Computed values

Task: estimate the r²SCAN+U result for AlMo3O6 (R-3).
Answer: net magnetization 0.00 Bohr magnetons per atom

Q: What does linear response in r²SCAN give for Pd4S (P-421c)?
A: The electron-phonon coupling strength from r²SCAN with any correction for spin-orbit interaction is 0.36.

Task: estimate the HSE result for ordered Be2Zr0.5Ti0.5 (Immm) (+1% biaxial strain in the (001) plane).
Answer: mean density of states in a window of roughly ±0.2 eV centred on E_F 0.385 states/eV per atom, strain energy 2.330 meV per atom and direction-averaged in-plane stress σ_ip (positive for tension) 2.940 GPa

Q: What does r²SCAN give for CrPd5Cu2 (I4/mmm) (remark: not the ground state)?
A: The speed of sound (shear waves, polycrystal) is 2.273 km s⁻¹ and the Debye temperature from elastic constants is 315.9 K.